Simulation summary

According to r²SCAN+rVV10, Zn3Al2Te6 (R3, no. 146) has a bulk modulus of 39 GPa.
At the HISS level, bismuth oxyselenide (I4/mmm, no. 139) (+3% (100) biaxial strain, out-of-plane dimension fixed) shows a lowest optical phonon at the zone centre (negative if imaginary) of -71.28 cm⁻¹.
According to r2SCAN, a (11-20) slab of Sc6FeSb2 (P-62m, no. 189) (2 Sc termination above FeSb2 and, on the other side, Sc termination above 2 Sc) has a mean surface energy of 1.10 J/m² and a mean tensile surface stress averaged over directions of 1.0 N/m.
At the r2SCAN level, La3Ga3Al (C2/m, no. 12) shows a volume of 26.1 Å³/atom.
At the r²SCAN+U shifted to the HSE06 gap level, AlCrO3 (R-3, no. 148) shows a refractive index at long wavelengths of 1.98, an electronic permittivity of 3.91, a refractive index at 589 nm of 2.01, a birefringence at long wavelengths of 0.004, a birefringence at 589 nm of 0.005 and a Abbe number of 39.
At the r2SCAN level, half-Heusler TiCoSb (F-43m) shows a lowest optical phonon at the zone centre (negative if imaginary) of 237.0 cm⁻¹, a mean lattice thermal conductivity at 300 K of 24.72 W/(m K) and a mean lattice thermal conductivity at 300 K with a single isotope of each element of 25.40 W/(m K). Measurements on it find a thermal conductivity of 24 W/(m K) (half-Heusler, 298 K).
At the r²SCAN with HSE06 band edges level, an O vacancy defect in Zn4V2O9 (P21, no. 4) (2a site at (0.01, 0.18, 0.08)) (remark: further charges may be stable) shows a unpaired electrons (charge +2) of 0.00, a unpaired electrons (charge +1) of 1 and a unpaired electrons (charge 0) of 0.00.
According to r2SCAN, indium tantalate (Pnc2, no. 30) has a largest Pockels coefficient of 7.05 pm/V, a largest n3r of 65.4 pm/V and a largest n3r over the permittivity along the field of 4.06 pm/V.